| crystal | space group | theory | result |
|---|---|---|---|
| trigonal Li2ZnSeS | P3m1, #156 | DFT-r2SCAN | cell volume V (5 atoms) 89.15 Å³ |
| rhombohedral YCoH6 | R-3m, #166 | GAM | cell volume V (hexagonal axes) 183.3 Å³; number of formula units Z 3 |
| monoclinic Ac3Si2O7Cl3 | P21, #4 | DFT-r2SCAN | cell volume V (Z = 2) 525.6 Å³ |
| tetragonal Ti2CuNi3Al2 | P-4m2, #115 | DFT-PBEsol | cell volume V 100.6 Å³; number of atoms in the cell 8 |
| cubic K3FeF6 | Fm-3m, #225 | r2SCAN+U | cell volume V 678.4 Å³; number of formula units Z 4; volume per atom 16.96 Å³ |
| tetragonal Sr4BaS5 | I4/mmm, #139 | DFT-r2SCAN | cell volume V 576.8 Å³; number of atoms in the cell 20 |
| orthorhombic Nd11Ru4In9 | Cmmm, #65 | DFT-r2SCAN | cell volume V 1257 Å³; number of atoms in the cell 48 |
| orthorhombic CsKAu2Se2 | Amm2, #38 | DFT-HSE06 | cell volume V 429.6 Å³; number of formula units Z 2; volume per atom 35.80 Å³ |
| cubic Li2CdPb | Fm-3m, #225 | DFT-PBEsol | cell volume V 305.7 Å³; number of formula units Z 4 |
| Ba2SrIn2As2P2 | Cm | DFT-r2SCAN | cell volume V (Z = 2) 529.3 Å³ |
| orthorhombic CaLuGaSi | Amm2, #38 | DFT-r2SCAN | cell volume V (8 atoms) 181.4 Å³ |
| cubic LiNaS | F-43m, #216 | DFT-PBE | cell volume V (12 atoms) 239.2 Å³ |
| tetragonal ScTiP2 | I41/amd, #141 | DFT-r2SCAN | cell volume V (16 atoms) 271.7 Å³; volume per atom 16.98 Å³ |
| TlZnF3 | Pm-3m | DFT-PBEsol | cell volume V (Z = 1) 69.65 Å³ |
| RaCd2P2 | I4/mmm | DFT-r2SCAN | cell volume V (10 atoms) 258.4 Å³; volume per atom 25.84 Å³ |
| weberite-type Y3TaO7 | C2221, #20 | DFT-r2SCAN | cell volume V (44 atoms) 585.6 Å³ |